Calculated properties

| formula | symmetry | theory | result |
|---|---|---|---|
| CaO₆RuSr₂ | P2₁/c | r2SCAN | unit cell volume 272.4 Å³; number of formula units Z 2 |
| Ga₄Mn₂Sc | I4/mmm | MACE-MPA-0 (machine-learned potential) | unit cell volume 215.7 Å³; number of formula units Z 2 |
| GaS₂SbTe | Imm2 | r2SCAN | unit cell volume 620.5 Å³; number of formula units Z 4; volume per atom 31.03 Å³ |
| NiRu₂Si₆ | I4/mmm | PBEsol | unit cell volume 255.0 Å³; number of atoms in the cell 18; volume per atom 14.17 Å³ |
| CoPd₄PtSi₃ | Pm | MACE-MPA-0 (machine-learned potential) | unit cell volume (Z = 1) 126.6 Å³ |
| Li2PtCl6 | Fm-3m | SevenNet-0+D3(BJ) (machine-learned potential) | unit cell volume 805.1 Å³; number of atoms in the cell 36 |
| Ca2GeAl | Cmcm | HSE12s | unit cell volume 386.7 Å³; number of atoms in the cell 16; volume per atom 24.17 Å³ |
| GeMgO₈Sb₂ | C2/m | r²SCAN+D3(BJ)-ATM | unit cell volume (24 atoms) 293.9 Å³; volume per atom 12.25 Å³ |
| K6Po2Te | P4/nmm | r²SCAN+rVV10 | unit cell volume 837.9 Å³; number of atoms in the cell 18 |
| Cr₃Ga | Pm-3n | r2SCAN | unit cell volume 94.43 Å³; number of atoms in the cell 8 |
| B1 BrCs | - | MACE-MPA-0 (machine-learned potential) | unit cell volume 395.2 Å³; number of formula units Z 4 |
| Ga₂N₅Sc₃ | I4/mmm | PBEsol | unit cell volume 211.3 Å³; number of formula units Z 2 |